Calculated properties

tetragonal TiRuPtGa in I$\bar{4}$m2 / r²SCAN / ΔH$_f$: -0.82 eV per atom
triclinic C$_{10}$H$_{10}$Au$_2$Cl$_2$N$_2$S$_2$ in P$\bar{1}$ / rVV10 / ΔH$_f$: -0.11 eV per atom